Simulation summary

r2SCAN+U+rVV10 run on tetragonal MnMg2F6 (P42/mnm, No. 136) finished: calculated density = 3.49 g/cc, formation energy ΔE_cp relative to the most competing phases = 8 meV per atom
r²SCAN run on orthorhombic Zn6Cu6Ti (Immm, No. 71) finished: V/N = 13 Å^3/atom
r2SCAN+rVV10 run on Mo3Si(100) [Pm-3n]/SrMoO4(101) [I41/a] junction (remark: this method failed a lab check: work of separation) finished: separation work = 1.07 J/m²
HSE06 run on PbInF4 (P-1) finished: calculated E_gap = 3.7 eV
r²SCAN run on Y6CrGe2S14 (P1) finished: formation enthalpy = -1.8 eV per atom
r2SCAN+rVV10 run on Te2SO7 (Pmn21) finished: elastic stiffness constant C11 = 115 GPa, elastic stiffness constant C12 = 54.3 GPa, elastic stiffness constant C13 = 27.5 GPa, elastic stiffness constant C22 = 97.3 GPa, elastic stiffness constant C23 = 26.1 GPa, elastic stiffness constant C33 = 40.9 GPa
r2SCAN+U run on monoclinic NpCaRa2O6 (C2/m, No. 12) finished: V/N = 17 Å^3/atom
HSE06 run on CdZnTe2 (Cm), Li on Zn's site, site 2a at 0.49 0 0.49 finished: acceptor level (0/−) above E_v = 0.04 eV, acceptor level (0/−) below E_c = 1.79 eV